| crystal | symmetry | case | theory | remark | result |
|---|---|---|---|---|---|
| K3P7 | P41 | - | r²SCAN+rVV10 | - | calculated band gap 2.5 eV |
| Li₃Pm₂YTe₆ | C2/m | - | r²SCAN+rVV10 | - | formation energy -1.5 eV/atom |
| Sc₄Ru₃Sn | R3̄m | - | r²SCAN | - | compression modulus 132 GPa |
| ordered Mg₀.₅Cd₀.₂₅Zn₀.₂₅O | I4̄2m | V_Zn center | r²SCAN with HSE06 band edges | further charges may be stable | ε(-1/-2) − Ev 2.26 eV; Ec − ε(-1/-2) 0.73 eV |
| SrCdF4 | Cmcm | - | GGA-PBEsol | - | formation energy -2.9 eV/atom |
| CaAcSnN3 | Pmmn | - | r²SCAN shifted to the HSE06 gap | - | a-axis refractive index at 589 nm 3.10; index of refraction along b at a wavelength of 589 nm 2.57; c-axis refractive index at 589 nm 2.69 |
| Rb₂ReS₄ | Pnma | - | r²SCAN+rVV10 | - | closest Re–S contact distance 2.17 Å; closest Rb–S contact distance 3.26 Å |
| La2Ni5Zn5 | Pmmm | - | r²SCAN | - | interband contribution to ε2 at 0.5 eV 79; interband contribution to ε2 at 0.75 eV 49; interband contribution to ε2 at 1 eV 33; interband contribution to ε2 at 1.25 eV 27; interband contribution to ε2 at 1.5 eV 21; interband contribution to ε2 at 2 eV 13 |
| Cu₂AgZn | P4/mmm | - | HSE06 | - | formation energy 0.0 eV/atom |
| CoSiC4O4F3 | Cmce | - | r²SCAN+U+rVV10 | - | E_hull 457 meV/atom; density 2.21 g/cc |
| C₂H₄N₈O₂Rb₂ | P2₁/c | electrons | r²SCAN + SOC | The electrons are so heavy that they may hop rather than move in bands, which the calculation assumes | thermopower S with 1e+18 carriers/cm³ at 300 K -700 μV/K; thermopower S with 1e+19 carriers/cm³ at 300 K -501 μV/K; thermopower S with 1e+20 carriers/cm³ at 300 K -304 μV/K; thermopower S with 1e+21 carriers/cm³ at 300 K -114 μV/K |
| ScHfZr | Cmcm | - | r²SCAN | - | compression modulus 85 GPa |
| ordered Hf₁.₅Zr₀.₅Ni | Cmcm | - | r²SCAN | - | per-atom electron population of the occupied Hf(5d) states 3.1; occupied Hf 5d band centre relative to EF -1.76 eV; per-atom electron population of the occupied Zr(4d) states 3.2; occupied Zr 4d band centre relative to EF -1.57 eV; per-atom electron population of the occupied Ni(3d) states 8.8; occupied Ni 3d band centre relative to EF -2.42 eV |
| La₂Pd₄Zn₃Ge | P4̄m2 | - | r²SCAN | - | per-atom electron population of the occupied La(5d) states 2.2; occupied La 5d band centre relative to EF -2.46 eV; per-atom electron population of the occupied La(4f) states 0.2; occupied La 4f band centre relative to EF -1.93 eV; per-atom electron population of the occupied Pd(4d) states 9.4; occupied Pd 4d band centre relative to EF -3.27 eV |
| Mg₃CuSi₂ | Pnma | - | r²SCAN | - | bulk resistivity times mean free path along the axis where the product is largest 27.6 ×10⁻¹⁶ Ω m² |
| BiSb3 | R-3m | - | r²SCAN+rVV10 | - | shear modulus 22.7 GPa; E 56.6 GPa; Poisson's ratio 0.25; density 7.40 g/cc; inverse volume compressibility 33.4 GPa; universal elastic anisotropy index 2.8 |